Simulation summary

HSE06 + spin-orbit coupling predicts that hole carriers in Zn3GeF8 in Cm has a thermoelectric power at 300 K and a carrier density of 1e+18 cm⁻³ of 693 uV/K, a thermoelectric power at 300 K and a carrier density of 1e+19 cm⁻³ of 495 uV/K, a thermoelectric power at 300 K and a carrier density of 1e+20 cm⁻³ of 297 uV/K and a thermoelectric power at 300 K and a carrier density of 1e+21 cm⁻³ of 105 uV/K.